DFT results

VS (vanadium(II) sulfide) (P6_3mc) (spin-parallel state) was studied in WC, where its magnetic moment per atom equals 1.20 μB/atom.
Within r²SCAN+rVV10, MoSi2N4/SnSb2Te4 bilayer is found to have an interlayer binding energy of 16.3 meV/Å², an interlayer spacing of 3.55 Å and an interfacial dipole step ΔV of -0.125 eV.
Within GW (G0W0 from r²SCAN), MgCaGeO4 (Pnma) is found to have a calculated lowest direct bandgap of 6.80 eV, a Z_VBM of 0.79, a renormalisation factor Z at the conduction-band minimum of 0.85, a calculated SOC-corrected band gap of 6.78 eV and a calculated lowest direct bandgap including spin-orbit interaction of 6.80 eV.
Within MACE-MPA-0 (machine-learned potential), ZnCd2MgTe4 (R3m) is found to have a Voigt–Reuss–Hill shear modulus of 13.24 GPa, a Young's modulus E in the Hill approximation of 35.34 GPa, an elastic tensor component C11 of 56.58 GPa, an elastic tensor component C12 of 26.75 GPa, an elastic tensor component C13 of 22.44 GPa and an elastic tensor component C33 of 65.38 GPa.
the SbB3O6(20-1) surface (C2) was studied in r²SCAN+rVV10, where its surface ionization potential (IP) equals 7.82 eV.
Within DFT (r2SCAN), RhAcF7 (P2_1) is found to have a mean-field transition temperature T_MF of 14 K, a paramagnetic Curie–Weiss temperature of -13 K, an energy span of the magnon dispersion of 7.1 meV and a highest magnon speed of 5.7 km/s.
Mg2CaP2 (P-3m1) was studied in DFT (r2SCAN), where its ΔE_f equals -1.15 eV atom⁻¹.
the Al2Ga3P4Sb(11-20) surface (R3m) (t_film = 5.9 Å) was studied in HISS, where its surface electron affinity equals 4.79 eV.
Conduction electrons in LiAlSiO4·H2O (Pna2_1) was studied in HSE06 with spin–orbit coupling, where its peak thermoelectric power factor per relaxation time at room temperature equals 3.0 ×10¹⁰ W/(m K² s), its peak thermoelectric power factor per relaxation time at 600 K equals 8.4 ×10¹⁰ W/(m K² s) and its peak thermoelectric power factor per relaxation time at 900 K equals 15 ×10¹⁰ W/(m K² s).
Within DFT (r2SCAN), Na6FeS4 (P63mc) is found to have a ρ of 2.27 g/cm³.
Within DFT (r2SCAN), GaPd4La2Ge3 (P4mm) is found to have a magnetic moment per atom of 0.00 μB/atom.
A zinc vacancy in Zn3O(SO4)2 (zinc oxysulphate) (P2_1/m) (on the 2e position, fractional coordinates 0.37, 0.25, 0.26) was studied in r²SCAN with HSE06 band edges (remark: further charges may be stable), where its zero-phonon line energy E_ZPL for capture of an electron by the defect with charge -1 equals 3.28 eV, its reorganisation energy λ for electron capture by a centre of charge -1 equals 1.01 eV, its average phonon energy for electron capture in charge state -1 equals 66 meV, its Huang–Rhys factor S (lower bound, electron capture, q = -1) equals 15.4, its configuration-coordinate crossing-point barrier for electron capture by the -1 charge state equals 1.27 eV and its peak emission energy E_em for electron capture at charge -1 (if radiative) equals 2.27 eV.